Calculated properties

[r2SCAN] rutile NiF2 (P42/mnm): volume of the unit cell = 66.07 Å³, number of atoms in the cell = 6
[r2SCAN] CdBa8Te3O18 (P21/c): volume of the unit cell (Z = 2) = 952.2 Å³, volume per atom = 15.87 Å³
[r2SCAN] MnNaF4 (P2/c): volume of the unit cell (Z = 2) = 152.6 Å³
[r²SCAN+rVV10] Pb4Ca3Se7 (R-3m): volume of the unit cell (hexagonal axes, 42 atoms) = 1169 Å³, volume per atom = 27.83 Å³
[r2SCAN] D022 Al3V: volume of the unit cell = 115.5 Å³, number of formula units Z = 2
[r2SCAN] Fe4Ni15Pt (P4/mmm): volume of the unit cell (Z = 1) = 221.2 Å³, volume per atom = 11.06 Å³
[MACE-MPA-0+D3(BJ) (machine-learned potential)] SnPbI6 (R3): volume of the unit cell (hexagonal axes, 24 atoms) = 997.0 Å³, volume per atom = 41.54 Å³
[r2SCAN] InSrCsI6 (P312): volume of the unit cell = 480.2 Å³, number of atoms in the cell = 9, volume per atom = 53.36 Å³